{"compound": "CaMg₂Pt", "space_group": "Cmcm", "method": "r²SCAN", "volume of the conventional unit cell [Å³]": 362.7, "number of formula units Z": 4}
{"compound": "Ru2Co2PtNi", "space_group": "P4/mmm", "method": "PBEsol", "volume of the conventional unit cell [Å³]": 73.83, "number of formula units Z": 1}
{"compound": "Mg₂Cr₈Ir₄Pd₉Ag", "space_group": "P4/mmm", "method": "r²SCAN", "volume of the conventional unit cell [Å³]": 347.8, "number of formula units Z": 1}
{"compound": "MgSc₂O₄", "space_group": "Imma", "method": "r²SCAN", "volume of the conventional unit cell (Z = 4) [Å³]": 330.1}
{"compound": "Ti₆Nb₄Al₃Sn₃", "space_group": "P6̄2m", "method": "r²SCAN", "volume of the conventional unit cell (Z = 1) [Å³]": 296.3}
{"compound": "NaLiS₂", "space_group": "P6̄m2", "method": "HSE06", "volume of the conventional unit cell [Å³]": 81.27, "number of formula units Z": 1}
{"compound": "Ti3Cr5", "space_group": "Cmmm", "method": "PBEsol", "volume of the conventional unit cell [Å³]": 203.7, "number of formula units Z": 2}
{"compound": "KNa4Cl5", "space_group": "Immm", "method": "HSE06", "volume of the conventional unit cell [Å³]": 491.3, "number of atoms in the cell": 20}